Computed values

We ran DFT (r2SCAN) on SrAcON (P4/mmm) and found that its EFG Vzz (O) is -1.79 ×10²¹ V/m², its EFG asymmetry parameter η at the O site is 0.00, its size of the O NMR quadrupolar coupling CQ is 1.11 MHz, its highest nuclear quadrupole resonance frequency of oxygen is 0.333 MHz, its EFG Vzz (N) is 1.80 ×10²¹ V/m² and its EFG asymmetry parameter η at the N site is 0.00.

When TlCaMnCl₆ (P3̄) is calculated with r²SCAN+U+rVV10, the EFG Vzz (Ca) is 0.87 ×10²¹ V/m², the EFG asymmetry parameter η at the Ca site is 0.00, the size of the Ca NMR quadrupolar coupling CQ is 0.854 MHz, the highest nuclear quadrupole resonance frequency of calcium is 0.183 MHz, the EFG Vzz (Mn) is 2.30 ×10²¹ V/m² and the EFG asymmetry parameter η at the Mn site is 0.00.

We ran DFT (r2SCAN) on La₆CoGa₃ (P2₁/c) and found that its EFG Vzz (Co) is 10.7 ×10²¹ V/m², its EFG asymmetry parameter η at the Co site is 0.31, its size of the Co NMR quadrupolar coupling CQ is 109 MHz and its highest nuclear quadrupole resonance frequency of cobalt is 23.2 MHz.

When Li₂AgUBr₈ (P1̄) is calculated with r²SCAN+U, the EFG Vzz (Li) is 0.086 ×10²¹ V/m², the EFG asymmetry parameter η at the Li site is 0.67, the size of the Li NMR quadrupolar coupling CQ is 0.083 MHz, the highest nuclear quadrupole resonance frequency of lithium is 0.045 MHz, the EFG Vzz (Ag) is -12.3 ×10²¹ V/m² and the EFG asymmetry parameter η at the Ag site is 0.41.

When Ba₉La₂S₁₂ (C2/m) is calculated with r²SCAN+rVV10, the EFG Vzz (La) is 2.36 ×10²¹ V/m², the EFG asymmetry parameter η at the La site is 0.01, the size of the La NMR quadrupolar coupling CQ is 11.7 MHz and the highest nuclear quadrupole resonance frequency of lanthanum is 2.52 MHz.